DFT results

DFT-HSE06 predicts that the (010) surface of orthorhombic AgAlO₂ (top layer O, then AgAl, from the bulk band edges) has a surface ionization potential (IP) of 7.38 eV.